Task: estimate the HSE06+SOC result for electron carriers in RbVO$_{2}$(SeO$_{4}$)·3H$_{2}$O (P2$_{1}$).
Answer: Seebeck coefficient S at T = 600 K and doping concentration 1e+18 cm⁻³ -781 μV K⁻¹, Seebeck coefficient S at T = 600 K and doping concentration 1e+19 cm⁻³ -582 μV K⁻¹, Seebeck coefficient S at T = 600 K and doping concentration 1e+20 cm⁻³ -384 μV K⁻¹ and Seebeck coefficient S at T = 600 K and doping concentration 1e+21 cm⁻³ -181 μV K⁻¹

Q: What does HSE06+SOC give for electron carriers in Ag$_{3}$MoO$_{3}$F$_{3}$ (R3)?
A: The Seebeck coefficient S at T = 600 K and doping concentration 1e+18 cm⁻³ is -676 μV K⁻¹, the Seebeck coefficient S at T = 600 K and doping concentration 1e+19 cm⁻³ is -478 μV K⁻¹, the Seebeck coefficient S at T = 600 K and doping concentration 1e+20 cm⁻³ is -280 μV K⁻¹ and the Seebeck coefficient S at T = 600 K and doping concentration 1e+21 cm⁻³ is -92 μV K⁻¹.

Q: What does HSE06+SOC give for hole-type charge carriers in HfNb$_{3}$O$_{6}$ (R-3)?
A: The Seebeck coefficient S at T = 600 K and doping concentration 1e+18 cm⁻³ is 711 μV K⁻¹, the Seebeck coefficient S at T = 600 K and doping concentration 1e+19 cm⁻³ is 512 μV K⁻¹, the Seebeck coefficient S at T = 600 K and doping concentration 1e+20 cm⁻³ is 315 μV K⁻¹ and the Seebeck coefficient S at T = 600 K and doping concentration 1e+21 cm⁻³ is 126 μV K⁻¹.

Task: estimate the HSE06+SOC result for hole-type charge carriers in Sr$_{2}$LaTaN$_{4}$ (Pmn2$_{1}$).
Answer: Seebeck coefficient S at T = 600 K and doping concentration 1e+18 cm⁻³ 707 μV K⁻¹, Seebeck coefficient S at T = 600 K and doping concentration 1e+19 cm⁻³ 508 μV K⁻¹, Seebeck coefficient S at T = 600 K and doping concentration 1e+20 cm⁻³ 312 μV K⁻¹ and Seebeck coefficient S at T = 600 K and doping concentration 1e+21 cm⁻³ 135 μV K⁻¹

Q: What does HSE06+SOC give for holes in Ca2P2O7 (P21/c) (remark: The holes are so heavy that they may hop rather than move in bands, which the calculation assumes)?
A: The Seebeck coefficient S at T = 600 K and doping concentration 1e+18 cm⁻³ is 809 μV K⁻¹, the Seebeck coefficient S at T = 600 K and doping concentration 1e+19 cm⁻³ is 610 μV K⁻¹, the Seebeck coefficient S at T = 600 K and doping concentration 1e+20 cm⁻³ is 412 μV K⁻¹ and the Seebeck coefficient S at T = 600 K and doping concentration 1e+21 cm⁻³ is 212 μV K⁻¹.

Task: estimate the HSE06+SOC result for holes in AgMnO4 (P21/c).
Answer: Seebeck coefficient S at T = 600 K and doping concentration 1e+18 cm⁻³ 716 μV K⁻¹, Seebeck coefficient S at T = 600 K and doping concentration 1e+19 cm⁻³ 518 μV K⁻¹, Seebeck coefficient S at T = 600 K and doping concentration 1e+20 cm⁻³ 320 μV K⁻¹ and Seebeck coefficient S at T = 600 K and doping concentration 1e+21 cm⁻³ 132 μV K⁻¹

Task: estimate the r2SCAN+SOC result for hole-type charge carriers in N$_{2}$H$_{9}$InP$_{2}$O$_{8}$ (Fdd2) (remark: The holes are so heavy that they may hop rather than move in bands, which the calculation assumes).
Answer: Seebeck coefficient S at T = 600 K and doping concentration 1e+18 cm⁻³ 815 μV K⁻¹, Seebeck coefficient S at T = 600 K and doping concentration 1e+19 cm⁻³ 616 μV K⁻¹, Seebeck coefficient S at T = 600 K and doping concentration 1e+20 cm⁻³ 418 μV K⁻¹ and Seebeck coefficient S at T = 600 K and doping concentration 1e+21 cm⁻³ 215 μV K⁻¹

Task: estimate the HSE06+SOC result for electron carriers in CdUO$_{4}$ (Cmmm).
Answer: Seebeck coefficient S at T = 600 K and doping concentration 1e+18 cm⁻³ -845 μV K⁻¹, Seebeck coefficient S at T = 600 K and doping concentration 1e+19 cm⁻³ -647 μV K⁻¹, Seebeck coefficient S at T = 600 K and doping concentration 1e+20 cm⁻³ -449 μV K⁻¹ and Seebeck coefficient S at T = 600 K and doping concentration 1e+21 cm⁻³ -249 μV K⁻¹

Q: What does HSE06+SOC give for electron carriers in CuGeSiP$_{3}$ (Cm)?
A: The Seebeck coefficient S at T = 600 K and doping concentration 1e+18 cm⁻³ is -179 μV K⁻¹, the Seebeck coefficient S at T = 600 K and doping concentration 1e+19 cm⁻³ is -357 μV K⁻¹, the Seebeck coefficient S at T = 600 K and doping concentration 1e+20 cm⁻³ is -196 μV K⁻¹ and the Seebeck coefficient S at T = 600 K and doping concentration 1e+21 cm⁻³ is -78 μV K⁻¹.

Task: estimate the HSE06+SOC result for electron carriers in NASICON-type NaSn$_{2}$(PO$_{4}$)$_{3}$ (R-3).
Answer: Seebeck coefficient S at T = 600 K and doping concentration 1e+18 cm⁻³ -494 μV K⁻¹, Seebeck coefficient S at T = 600 K and doping concentration 1e+19 cm⁻³ -299 μV K⁻¹ and Seebeck coefficient S at T = 600 K and doping concentration 1e+20 cm⁻³ -124 μV K⁻¹

Task: estimate the r2SCAN+SOC result for hole-type charge carriers in HfSnO$_{4}$ (Cmmm).
Answer: Seebeck coefficient S at T = 600 K and doping concentration 1e+18 cm⁻³ 662 μV K⁻¹, Seebeck coefficient S at T = 600 K and doping concentration 1e+19 cm⁻³ 465 μV K⁻¹, Seebeck coefficient S at T = 600 K and doping concentration 1e+20 cm⁻³ 271 μV K⁻¹ and Seebeck coefficient S at T = 600 K and doping concentration 1e+21 cm⁻³ 110 μV K⁻¹

Task: estimate the r2SCAN+SOC result for electrons in MgHfN2 (I41/amd).
Answer: Seebeck coefficient S at T = 600 K and doping concentration 1e+18 cm⁻³ -457 μV K⁻¹, Seebeck coefficient S at T = 600 K and doping concentration 1e+19 cm⁻³ -263 μV K⁻¹ and Seebeck coefficient S at T = 600 K and doping concentration 1e+20 cm⁻³ -99 μV K⁻¹

Q: What does r2SCAN+SOC give for electron carriers in ordered Ga$_{0.2}$Al$_{0.8}$P (Imm2)?
A: The Seebeck coefficient S at T = 600 K and doping concentration 1e+18 cm⁻³ is -558 μV K⁻¹, the Seebeck coefficient S at T = 600 K and doping concentration 1e+19 cm⁻³ is -362 μV K⁻¹, the Seebeck coefficient S at T = 600 K and doping concentration 1e+20 cm⁻³ is -177 μV K⁻¹ and the Seebeck coefficient S at T = 600 K and doping concentration 1e+21 cm⁻³ is -63 μV K⁻¹.

Q: What does HSE06 give for holes in NaNdS2 (R-3m)?
A: The Seebeck coefficient S at T = 600 K and doping concentration 1e+18 cm⁻³ is 732 μV K⁻¹, the Seebeck coefficient S at T = 600 K and doping concentration 1e+19 cm⁻³ is 534 μV K⁻¹, the Seebeck coefficient S at T = 600 K and doping concentration 1e+20 cm⁻³ is 337 μV K⁻¹ and the Seebeck coefficient S at T = 600 K and doping concentration 1e+21 cm⁻³ is 155 μV K⁻¹.

Q: What does HSE06+SOC give for hole-type charge carriers in Mg$_{2}$ZnO$_{3}$ (Cmc2$_{1}$)?
A: The Seebeck coefficient S at T = 600 K and doping concentration 1e+18 cm⁻³ is 791 μV K⁻¹, the Seebeck coefficient S at T = 600 K and doping concentration 1e+19 cm⁻³ is 593 μV K⁻¹, the Seebeck coefficient S at T = 600 K and doping concentration 1e+20 cm⁻³ is 398 μV K⁻¹ and the Seebeck coefficient S at T = 600 K and doping concentration 1e+21 cm⁻³ is 223 μV K⁻¹.

Q: What does r2SCAN+SOC give for hole-type charge carriers in rock-salt GeSe (remark: The undoped crystal's own electrons and holes change the coefficient by 10 μV/K or more up to 10¹⁸ per cm³ at 300 K, up to 10¹⁹ at 600 K and up to 10¹⁹ at 900 K, and the second set's often at heavier doping and lower temperature too. Those values hang on the gap, and on giving electrons and holes the same relaxation time. r2SCAN usually makes a gap too narrow. HSE06 gives these bands a gap of 0.14 eV)?
A: The Seebeck coefficient S at T = 600 K and doping concentration 1e+18 cm⁻³ is 54 μV K⁻¹, the Seebeck coefficient S at T = 600 K and doping concentration 1e+19 cm⁻³ is 116 μV K⁻¹ and the Seebeck coefficient S at T = 600 K and doping concentration 1e+20 cm⁻³ is 98 μV K⁻¹.